Simulation summary

TlSr₂ScBr₈ (#10) | r2SCAN+rVV10 | nearest-neighbour bond length d(Sc–Br) 2.63 Å | nearest-neighbour bond length d(Sr–Br) 2.97 Å | nearest-neighbour bond length d(Tl–Br) 3.12 Å
LiIn₂PuI₆ (#146) | r2SCAN+U | nearest-neighbour bond length d(Li–I) 2.97 Å | nearest-neighbour bond length d(Pu–I) 3.09 Å | nearest-neighbour bond length d(In–I) 3.45 Å
Na2WO2F4 (Pbcn) | DFT-r2SCAN | nearest-neighbour bond length d(W–O) 1.74 Å | nearest-neighbour bond length d(W–F) 1.93 Å | nearest-neighbour bond length d(Na–F) 2.21 Å
C₁₆H₂₈CuN₄O₁₄ (#2) | r2SCAN+rVV10 | nearest-neighbour bond length d(H–O) 0.97 Å | nearest-neighbour bond length d(N–H) 1.04 Å | nearest-neighbour bond length d(H–C) 1.08 Å | nearest-neighbour bond length d(C–O) 1.25 Å | nearest-neighbour bond length d(N–C) 1.34 Å | first-neighbor distance r(C–C) 1.39 Å
Sr2Au4GaSn3 (P-4m2) | DFT-r2SCAN | nearest-neighbour bond length d(Au–Sn) 2.69 Å | nearest-neighbour bond length d(Au–Ga) 2.72 Å | nearest-neighbour bond length d(Sr–Sn) 3.53 Å
Sr₁₀RhRu₄O₂₀ (#87) | DFT-r2SCAN | nearest-neighbour bond length d(Ru–O) 1.93 Å | nearest-neighbour bond length d(Rh–O) 1.98 Å | nearest-neighbour bond length d(Sr–O) 2.40 Å
HoBr₂Cl (#12) | r2SCAN+rVV10 | nearest-neighbour bond length d(Ho–Cl) 2.62 Å | nearest-neighbour bond length d(Ho–Br) 2.78 Å
La₂IrTe (#166) | r2SCAN+rVV10 | nearest-neighbour bond length d(La–Ir) 2.93 Å | nearest-neighbour bond length d(La–Te) 3.31 Å
Na₂HfTe₃O₁₂ (#166) | DFT-r2SCAN | nearest-neighbour bond length d(Te–O) 1.88 Å | nearest-neighbour bond length d(Hf–O) 2.06 Å | nearest-neighbour bond length d(Na–O) 2.58 Å
NaBeAs (#194) | DFT-r2SCAN | nearest-neighbour bond length d(Be–As) 2.20 Å | nearest-neighbour bond length d(Na–Be) 3.13 Å
La2Pd6Si (P-3m1) | DFT-r2SCAN | nearest-neighbour bond length d(Pd–Si) 2.44 Å | nearest-neighbour bond length d(La–Pd) 2.96 Å
Y₄NpN₅ (#87) | DFT-r2SCAN | nearest-neighbour bond length d(Np–N) 2.40 Å | nearest-neighbour bond length d(Y–N) 2.43 Å
B2 ScAl (Pm-3m) | DFT-r2SCAN | nearest-neighbour bond length d(Sc–Al) 2.92 Å
Sr₂Ir₅Zn₁₂ (#166) | DFT-r2SCAN | first-neighbor distance r(Ir–Ir) 2.51 Å | nearest-neighbour bond length d(Ir–Zn) 2.57 Å | nearest-neighbour bond length d(Sr–Ir) 3.17 Å
LuNiB₄ (#55) | DFT-r2SCAN | first-neighbor distance r(B–B) 1.71 Å | nearest-neighbour bond length d(Ni–B) 2.19 Å | nearest-neighbour bond length d(Lu–B) 2.53 Å
Sr2CoIn3 (P63/mmc) | DFT-r2SCAN | nearest-neighbour bond length d(Co–In) 2.90 Å | nearest-neighbour bond length d(Sr–In) 3.41 Å
La₃Cu (#62) | DFT-r2SCAN | nearest-neighbour bond length d(La–Cu) 2.96 Å
CuMnTe₄O₁₀ (#133) | r2SCAN+U | nearest-neighbour bond length d(Te–O) 1.89 Å | nearest-neighbour bond length d(Cu–O) 1.98 Å | nearest-neighbour bond length d(Mn–O) 2.23 Å
CsCdAmTe₃ (#63) | r2SCAN+rVV10 | nearest-neighbour bond length d(Cd–Te) 2.80 Å | nearest-neighbour bond length d(Am–Te) 3.16 Å | nearest-neighbour bond length d(Cs–Te) 3.79 Å
Fr₂CrBr₄ (#139) | r2SCAN+U+rVV10 | nearest-neighbour bond length d(Cr–Br) 2.59 Å | nearest-neighbour bond length d(Fr–Br) 3.68 Å
GdCuSi (P63/mmc) | DFT-r2SCAN | nearest-neighbour bond length d(Cu–Si) 2.36 Å | nearest-neighbour bond length d(Gd–Cu) 3.08 Å
Sr₄Bi₂S (#64) | r2SCAN+rVV10 | nearest-neighbour bond length d(Sr–S) 2.81 Å | nearest-neighbour bond length d(Sr–Bi) 3.32 Å
Ba₃Zn₂Sb₂As₂ (#12) | r2SCAN+rVV10 | nearest-neighbour bond length d(Zn–As) 2.55 Å | nearest-neighbour bond length d(Zn–Sb) 2.78 Å | nearest-neighbour bond length d(Ba–As) 3.24 Å
Mn₅O₈ (#166) | r2SCAN+U | nearest-neighbour bond length d(Mn–O) 1.91 Å